Crystal; Symmetry; Functional; Remark; Result
Mn3 O6 W1; No. 148; PET-OMat-S (machine-learned potential); not the ground state; "cell volume (hexagonal axes, Z = 6) 753.8 Å³; volume per atom 12.56 Å³"
Al1 Co2 Nb1; No. 123; MACE-MPA-0 (machine-learned potential); -; cell volume (4 atoms) 52.13 Å³
Rh1 Si1 Y1; No. 129; LDA; -; "cell volume 107.5 Å³; number of formula units Z 2"
PdCd; P4/mmm; BEEF-vdW; -; "cell volume 35.98 Å³; number of atoms in the cell 2"
C15 ZrV₂; No. 227; WC; -; "cell volume 384.0 Å³; number of atoms in the cell 24"
Bi2Sb2S3Te3; Cm; PBE+D3(BJ); -; "cell volume 572.9 Å³; number of formula units Z 2"
C54 titanium disilicide; No. 70; PBE0; -; cell volume (Z = 8) 331.4 Å³
Al1 Au1 S2; No. 166; PET-OMat-S+D3(BJ) (machine-learned potential); -; cell volume (hexagonal axes, 12 atoms) 228.4 Å³